Simulation summary

According to DFT-PBEsol, Rb$_{2}$TeCl$_{4}$Br$_{2}$ (space group I4/mmm, no. 139) has a unit cell volume (18 atoms) of 554.8 Å³.
According to rev-vdW-DF2, Zn$_{4}$Sn$_{4}$Te$_{7}$Se (space group Cm, no. 8) has a unit cell volume of 987.4 Å³, a number of formula units Z of 2 and a volume per atom of 30.86 Å³.